crystal	symmetry	system	method	remark	result	lab value
Ca2Ir2ZnGa3	Cm	-	r2SCAN	-	unscreened plasma energy of free electrons 4.37 eV; least unscreened plasma energy over polarisations 2.05 eV; lowest plasmon 14.11 eV; plasmonic quality −ε1/ε2 at 633 nm 0.73; sunlight absorbed by an opaque piece 39 %; daylight through a 10 nm film 36 %	-
Al₄Sr	I4/mmm	-	PET-OMAD-S (machine-learned potential)	-	energy of formation -0.2 eV per atom	-
Ti₆AsN₄	Cmcm	-	r2SCAN	-	electrons per atom (filled shells, Ti 3d) 2.7; band centre from the Fermi level (filled shells, Ti 3d) -3.12 eV; electrons per atom (filled shells, As 4s) 1.5; band centre from the Fermi level (filled shells, As 4s) -12.60 eV; electrons per atom (filled shells, As 4p) 3.8; band centre from the Fermi level (filled shells, As 4p) -4.64 eV	-
Am₆NpO₁₂	R3̄	-	r2SCAN	-	mean on site force constant (Np) 528 N/m; mean on site force constant (Am) 208 N/m; mean on site force constant (O) 121 N/m	-
Sb₃AsS₆	Pmc2₁	Sn at the As position	the study of a defect (r2SCAN+rVV10, against HSE06's band edges, with one trapped carrier's self-interaction removed)	-	defect's formation energy in mid-gap, under the growth that favours it 0.31 eV	-
WTa₄C₅	R3̄m	-	r2SCAN	-	electrons per atom (filled shells, Ta 5d) 3.7; electrons per atom (filled shells, W 5d) 4.6; electrons per atom (filled shells, C 2p) 3.4; band centre from the Fermi level (filled shells, C 2p) -5.24 eV	-
AlMnTa₆	Pm3̄	-	r2SCAN	-	mean Bader basin volume (Ta) 18.0 Å³; mean Bader basin volume (Mn) 15.3 Å³; mean Bader basin volume (Al) 13.7 Å³	-
Zn₂HgSe₃	Cc	-	r2SCAN+rVV10 and r2SCAN	-	strongest infrared line 199 cm-1; strongest infrared line's intensity 141 km/mol; total infrared intensity 1099 km/mol; highest polar longitudinal frequency 241 cm-1	-
PdFe₂MgO₆	R3	-	r2SCAN+U	-	mean phonon frequency (Mg) 335 cm-1; mean phonon frequency (Fe) 245 cm-1; mean phonon frequency (Pd) 263 cm-1; mean phonon frequency (O) 452 cm-1	-
ZnCdO₂	Pna2₁	-	r2SCAN + spin-orbit coupling	The undoped crystal's own electrons and holes change the coefficient by 10 μV/K or more up to 10¹⁹ per cm³ at 600 K and up to 10²⁰ at 900 K, and the second set's often at heavier doping and lower temperature too. Those values, of which some even have their sign reversed, hang on the gap, and on giving electrons and holes the same relaxation time. r2SCAN usually makes a gap too narrow. HSE06 gives these bands a gap of 1.59 eV	undoped Seebeck coefficient (300 K) -678 μV/K; undoped Seebeck coefficient (600 K) -328 μV/K; undoped Seebeck coefficient (900 K) -218 μV/K	-
Rb4Cd3Cl10	I4/mmm	-	r2SCAN+rVV10	-	calculated band gap 2.9 eV	-
BiMgRb	P4/nmm	-	r2SCAN	-	calculated band gap 0.8 eV	-
Zn₄MgCa₃	P4/mmm	-	r2SCAN	-	interband ε2 (3 eV) 5.7; interband ε2 (5 eV) 4.3	-
atokite (SnPd₃)	-	-	vdW-DF-cx	-	energy of formation -0.5 eV per atom	-
ilmenite-type TlSbO₃	R3̄	n-type conduction	HSE06 + spin-orbit coupling	-	Seebeck coefficient at 600 K (doping 1e+18 per cm³) -699 μV/K; Seebeck coefficient at 600 K (doping 1e+19 per cm³) -501 μV/K; Seebeck coefficient at 600 K (doping 1e+20 per cm³) -304 μV/K; Seebeck coefficient at 600 K (doping 1e+21 per cm³) -124 μV/K	-
(NH4)2Fe(SO4)2·6H2O	P21/c	-	r2SCAN+U+rVV10	-	Curie Weiss temperature 0.019 K	Curie-Weiss temperature -3 K (magnetic susceptibility)